Computed values

At the r2SCAN + spin-orbit coupling level, p-type transport in rhombohedral RbLuSe2 (R-3m) shows a Seebeck coefficient S at T = 900 K and doping concentration 1e+18 cm⁻³ of 617 uV/K, a Seebeck coefficient S at T = 900 K and doping concentration 1e+19 cm⁻³ of 420 uV/K, a Seebeck coefficient S at T = 900 K and doping concentration 1e+20 cm⁻³ of 233 uV/K and a Seebeck coefficient S at T = 900 K and doping concentration 1e+21 cm⁻³ of 97 uV/K.
At the r2SCAN level, rhombohedral La2Pt6SnB (R-3m) shows a G of 49.2 GPa, a modulus of elasticity of 132 GPa, a lateral contraction ratio ν of 0.34, a ρ of 13.5 g/cc, an incompressibility K of 137 GPa and a Ranganathan–Ostoja-Starzewski anisotropy index of 0.39.
At the r2SCAN level, monoclinic CsNaIn2F6 (Pc) shows a self-trapping energy EST of a hole of 1.59 eV and an ε_STH − ε_VBM of 3.21 eV.
At the r2SCAN level, ZrNiIrIn (F-43m) shows a 11 component of the elastic stiffness tensor in Voigt notation of 213 GPa, a 12 component of the elastic stiffness tensor in Voigt notation of 161 GPa and a 44 component of the elastic stiffness tensor in Voigt notation of 93.4 GPa.
According to r2SCAN with HSE06 band edges, a Cu_In center in tetragonal Cu2InAlS4 (I-4) has a number of singly occupied orbitals in the 0 charge state of 2, a number of singly occupied orbitals in the -1 charge state of 1 and a number of singly occupied orbitals in the -2 charge state of 0.00.
At the r2SCAN level, NdMg5Ni (Cmcm) shows a Nd 5d PDOS per atom integrated over occupied states of 3.1, a normalized first moment of the occupied Nd 5d projected density of states about EF of -1.67 eV, a Ni 3d PDOS per atom integrated over occupied states of 9.0 and a normalized first moment of the occupied Ni 3d projected density of states about EF of -1.57 eV.
According to r2SCAN, Y2InGa3 (Fmmm) has a volume-normalised absorption cross-section of a small spherical particle in water over 400–700 nm of 14 μm²/μm³ and a volume-normalised absorption cross-section of a small spherical particle in water over 700–1350 nm of 6.3 μm²/μm³.
According to PBEsol+D3, LaZnInGa2 (Imm2) has an average volume per atom of 20.3 Å³ per atom.
According to r2SCAN, AuBe12 (I4/mmm) has an average volume per atom of 8.8 Å³ per atom.
At the r2SCAN+U+rVV10 level, triclinic LiTi2I6 (P-1) shows a theoretical minimum direct band gap of 0.72 eV and a theoretical E_gap with SO coupling of 0.70 eV.
At the r2SCAN level, the As_Ga-Mg_Ga complex in zincblende GaAs shows a (+/0) thermodynamic transition level above the valence band edge of 0.45 eV and a (0/-) thermodynamic transition level above the valence band edge of 0.84 eV.
According to r2SCAN with HSE06 band edges, a Pm_Cu center in monoclinic Cu2Ga2Se3S (C2) (under the most favorable growth conditions for the defect) (remark: further charges may be stable) has a midgap formation energy of 2.76 eV.
At the r2SCAN+U level, rhombohedral Mn6SbO12 (R-3) (T = 600 K) (remark: metallic, and in good metals electrons carry most of the heat; the lattice part leaves out scattering by electrons, so may be too high) shows an a-axis κph within one 100 nm crystallite of 2.0 W/m·K, a phonon thermal conductivity in the b direction inside one 100 nm grain of 2.0 W/m·K and a lattice thermal conductivity along the c axis within a single 100 nm grain of 1.6 W/m·K.
According to r2SCAN, cubic ScAg2Al (Fm-3m) has a Drude plasma frequency of 4.9 eV, a root mean square electron velocity on the Fermi surface of 0.64 ×10⁶ m/s, an Allen–Dynes logarithmically averaged phonon energy of 12 meV, an Allen–Dynes root-mean-square phonon frequency ω2 of 17 meV, an Eliashberg function moment 2∫ω α²F(ω) dω of 98 meV² and a median phonon energy weighted by α²F(ω)/ω of 9.4 meV.
At the r2SCAN level, hexagonal SmAuIn (P-62m) shows a shortest Au–In distance of 2.84 Å and a shortest Sm–Au distance of 3.11 Å.
According to r2SCAN+D3(BJ), monoclinic SrCaBi4O8 (Cm) ((100) biaxial strain, ε = -1.2%) has a lowest q = 0 optical phonon frequency ν_opt (minus sign if imaginary) of 35.19 1/cm.
According to HSE06, Mo4Rh (R-3m) (remark: doubtful: it includes the strain energy of another functional's geometry) has an E_f of 0.12 eV per atom.
At the r2SCAN with HSE06 band edges level, a C_N center in orthorhombic Ba5Si2N6 (P2_12_12_1) (Wyckoff site 4a, x = 0.06, y = 0.82, z = 0.39) shows a free-to-bound emission linewidth at room temperature (hole capture in charge state -1) of 0.40 eV.
According to PBEsol, orthorhombic TiAgB (Cmcm) has a lowest q = 0 optical phonon frequency ν_opt (minus sign if imaginary) of 149.0 1/cm.
At the HSE06 level, a N_O center in cubic Mg6ZrO8 (Fm-3m) (8c site (0.25, 0.25, 0.25)) (remark: The perfect crystal gains by a distortion that a defect or a carrier set off in another calculation, so it is probably unstable at 0 K, and these numbers are for the undistorted form) shows a (+/0) thermodynamic transition level above the valence band edge of 0.88 eV, a (+/0) thermodynamic transition level below the conduction band edge of 5.33 eV, a (0/-) thermodynamic transition level above the valence band edge of 2.06 eV and a (0/-) thermodynamic transition level below the conduction band edge of 4.15 eV.
According to r2SCAN, orthorhombic La2Au3In (Fmmm) has a resistivity–mean free path product along the worst axis of 18.3 ×10⁻¹⁶ Ω m².
According to r2SCAN, rhombohedral SrIrAl2 (R3m) has a resistivity–mean free path product along the worst axis of 86.6 ×10⁻¹⁶ Ω m².
At the r2SCAN level, hexagonal MgNi3B2 (P6_422) shows a Ni 3d PDOS per atom integrated over occupied states of 8.8, a normalized first moment of the occupied Ni 3d projected density of states about EF of -2.62 eV, a B 2p PDOS per atom integrated over occupied states of 2.9 and a normalized first moment of the occupied B 2p projected density of states about EF of -4.78 eV.
According to r2SCAN, Mg5Ga2 (Ibam) has a K0 of 50 GPa.
At the r2SCAN+rVV10 level, monoclinic C4H3N3O4 (P2_1/c) shows a C 2p PDOS per atom integrated over occupied states of 2.2, a DOS-weighted average of E − E_VBM over occupied C 2p states of -5.94 eV, a H 1s PDOS per atom integrated over occupied states of 0.5, a DOS-weighted average of E − E_VBM over occupied H 1s states of -7.23 eV, an O 2p PDOS per atom integrated over occupied states of 4.5 and a DOS-weighted average of E − E_VBM over occupied O 2p states of -2.94 eV.
According to HSE06, tetragonal TiHfNiAu (P4mm) has a D(E) averaged from about 0.2 eV below to about 0.2 eV above EF of 0.480 states/eV per atom and a Fermi-surface average of vF of 4.267 10⁵ m/s.
According to r2SCAN, orthorhombic CrFeAlB2 (Amm2) has a G of 163 GPa, a modulus of elasticity of 392 GPa, a lateral contraction ratio ν of 0.20, a ρ of 5.64 g/cc, an incompressibility K of 218 GPa and a Ranganathan–Ostoja-Starzewski anisotropy index of 0.14.
At the HSE06 + spin-orbit coupling level, n-type conduction in monoclinic C8H6Br2HgN4 (P2_1/c) shows a Seebeck coefficient S at T = 600 K and doping concentration 1e+18 cm⁻³ of -707 uV/K, a Seebeck coefficient S at T = 600 K and doping concentration 1e+19 cm⁻³ of -508 uV/K, a Seebeck coefficient S at T = 600 K and doping concentration 1e+20 cm⁻³ of -309 uV/K and a Seebeck coefficient S at T = 600 K and doping concentration 1e+21 cm⁻³ of -104 uV/K.
According to r2SCAN+rVV10, monoclinic Y4ZnSe2 (C2/m) has an average volume per atom of 25.9 Å³ per atom.
At the r2SCAN level, monoclinic double perovskite Sr2SmNbO6 (T = 300 K) shows a lattice thermal conductivity κL in the a direction of 2.2 W/m·K, a lattice thermal conductivity κl in the b direction of 2.2 W/m·K and a κ_lat (c axis) of 2.1 W/m·K.
According to r2SCAN, tetragonal Y2ZnGa9 (P4/mmm) has an ε2 at 0.5 eV excluding the intraband (Drude) term of 129, an ε2 at 0.75 eV excluding the intraband (Drude) term of 107, an ε2 at 1 eV excluding the intraband (Drude) term of 89, an ε2 at 1.25 eV excluding the intraband (Drude) term of 66, an ε2 at 1.5 eV excluding the intraband (Drude) term of 53 and an ε2 at 2 eV excluding the intraband (Drude) term of 40.
At the r2SCAN+DMFT at 600 K with no U on the anions and a fixed double counting level, tetragonal Na4Fe3NiAs4 (P-42m) (double counting: fixed, bands: r2scan, kelvin: 600, wavelength: 5000) (remark: as a metal, which may be false) shows a theoretical paramagnetic-state gap in the dynamical mean-field theory calculation of optical properties of 0.0 eV, a reflectivity at 5000 nm (DMFT) of 72 %, an α_DMFT(λ = 5000 nm) of 16.3 per μm, an optical spectral weight ratio SW_DMFT/SW_band (0.5 eV cutoff) of 98 %, a solar-weighted absorptance of a smooth, flat surface from dynamical mean-field theory of 58 % and a DMFT luminous transmittance of a 10 nm thick metallic film of 55 %.